Computed values

L10 PdPt; r2SCAN; cell volume V 30.20 Å³; number of formula units Z 1